DFT results

Task: estimate the r²SCAN result for CeHgV2O8 (I-4m2).
Answer: electron density of states mass 46 m_e, effective density of conduction states at 300 K 7.9e+21 per cm³, distance to the next conduction band 0.00 eV, hole mass 6.5 m_e, hole density of states mass 16 m_e and effective density of valence states at 300 K 1.6e+21 per cm³

Q: What does r²SCAN give for AsCeO2Y (I4mm, tetragonal)?
A: The electron density of states mass is 24 m_e, the effective density of conduction states at 300 K is 3e+21 per cm³, the distance to the next conduction band is 0.00 eV, the hole mass is 0.71 m_e, the hole density of states mass is 2.6 m_e and the effective density of valence states at 300 K is 1e+20 per cm³.